According to r2SCAN+rVV10, NbNiOs [Cmcm, no. 63] has a unit cell volume of 340.6 Å³ and a number of atoms in the cell of 24.
At the HSE06 level, Ba2AgGa [R3m, no. 160] shows a unit cell volume (hexagonal axes) of 510.3 Å³ and a number of formula units Z of 3.
At the GFN1-xTB (tight binding) level, body-centered cubic ruthenium shows a unit-cell volume (2 atoms) of 30.33 Å³ and a volume per atom of 15.16 Å³.
At the PET-OMat-S (machine-learned potential) level, TaNbP4 [P1, no. 1] shows a volume of the conventional unit cell (6 atoms) of 97.24 Å³ and a volume per atom of 16.21 Å³.
At the r2SCAN level, SrZn2O(TeO3)2 [C2] shows a unit cell volume of 407.0 Å³ and a number of formula units Z of 2.
At the r2SCAN+rVV10 level, TlYW2O8 [C2/c, no. 15] shows a unit-cell volume of 630.7 Å³, a number of formula units Z of 4 and a volume per atom of 13.14 Å³.
At the HSE06 level, Y2HfN3 [I4/mmm, no. 139] shows a cell volume V of 160.4 Å³ and a number of formula units Z of 2.
According to PBE, AgOsCa2O6 [Fm-3m] has a unit cell volume of 554.6 Å³, a number of formula units Z of 4 and a volume per atom of 13.87 Å³.
According to HSE06, SrScPt2Ga2 [P-3m1, no. 164] has a unit cell volume (6 atoms) of 124.6 Å³.
According to PET-OMat-S (machine-learned potential), AgCuHgGeTe4 [Ama2, no. 40] has a unit-cell volume of 1011 Å³ and a number of atoms in the cell of 32.
At the r2SCAN level, HfTi5In2 [I4/mmm, no. 139] shows a conventional cell volume of 302.7 Å³ and a number of formula units Z of 2.
According to r2SCAN, face-centered cubic cobalt has a unit cell volume of 43.61 Å³ and a number of atoms in the cell of 4.
At the mBEEF level, CdIr3 [Imm2, no. 44] shows a unit cell volume (8 atoms) of 117.7 Å³.
At the PET-OMat-S (machine-learned potential) level, CrCu3 [I4/mmm, no. 139] shows a conventional cell volume of 100.9 Å³ and a number of formula units Z of 2.
At the r2SCAN level, RbTiNbO5 [Pnma, no. 62] shows a unit cell volume of 468.2 Å³ and a number of formula units Z of 4.
At the HSE06 level, GaAl3As2PSb [Cm] shows a volume of the unit cell of 380.2 Å³, a number of atoms in the cell of 16 and a volume per atom of 23.76 Å³.